{"compound": "zinc-blende SnC", "method": "PBE", "cell volume V [Å³]": 131.0, "number of formula units Z": 4, "volume per atom [Å³]": 16.37}
{"compound": "Bi3SbTe6", "space_group": "R3m", "method": "LDA", "cell volume (hexagonal axes, 30 atoms) [Å³]": 980.7}
{"compound": "CuTlGeS4", "space_group": "I-4", "method": "PET-OMat-S (machine-learned potential)", "volume of the conventional unit cell [Å³]": 334.1, "number of atoms in the cell": 14, "volume per atom [Å³]": 23.86}
{"compound": "Gd2O2(CO3)", "space_group": "Cmcm", "method": "r²SCAN", "unit-cell volume (32 atoms) [Å³]": 405.1}
{"compound": "Ba4Ti3O10", "space_group": "Cmce", "method": "MACE-MPA-0 (machine-learned potential)", "cell volume V [Å³]": 975.1, "number of atoms in the cell": 68, "volume per atom [Å³]": 14.34}
{"compound": "Li2CuCl3", "space_group": "P-3m1", "method": "PBEsol", "conventional cell volume [Å³]": 96.59, "number of formula units Z": 1, "volume per atom [Å³]": 16.10}
{"compound": "Ba4PBiS", "space_group": "I4mm", "method": "r²SCAN", "cell volume (14 atoms) [Å³]": 585.1}
{"compound": "AlPtPd2", "space_group": "C2/m", "method": "r²SCAN", "volume of the unit cell (8 atoms) [Å³]": 116.5, "volume per atom [Å³]": 14.56}